Simulation summary

Ca2MgNi4Al3 (P-4m2), -0.8% uniaxial strain along [001] / vdW-DF2 (remark: doubtful) / density of states within about 0.2 eV of the Fermi level: 0.561 states/eV per atom
keithconnite (Pd₂₀Te₇) / r2SCAN / highest phonon frequency: 190 cm-1 / mean phonon frequency: 109 cm-1 / Debye temperature of the mean phonon frequency: 210 K / widest phonon gap: 0 cm-1 / zero point energy: 20.3 meV/atom / isochoric specific heat at 298 K: 0.217 J/(g K)
MoSeS (P-6m2), at 300 K / r2SCAN+rVV10 / lattice thermal conductivity: 46 W/(m K) / isotopically pure lattice thermal conductivity: 53 W/(m K) / lattice thermal conductivity in 100 nm grains: 20 W/(m K) / lattice thermal diffusivity: 25 mm²/s / isochoric heat capacity: 1.89 MJ/(m³ K) / heat capacity weighted anharmonic linewidth percent of frequency: 0.25
calcium nickel zinc carbide CaNi₃ZnC (P6/mmm) / r2SCAN / formation energy: -0.3 eV/atom